Computed values

| crystal | symmetry | theory | result |
|---|---|---|---|
| Ga6RhFe5 | No. 65 | r2SCAN | G 64 GPa; elastic modulus 167 GPa |
| La4CO3 | No. 65 | r2SCAN | G 64 GPa; elastic modulus 165 GPa |
| Ru2ThGe2 | No. 139 | r2SCAN | G 78.3 GPa; elastic modulus 203 GPa; ν 0.29; crystal density 10.6 g cm⁻³; hydrostatic bulk modulus 163 GPa; universal anisotropy 0.24 |
| Mo2UO8 | No. 50 | r2SCAN | G 69 GPa; elastic modulus 179 GPa |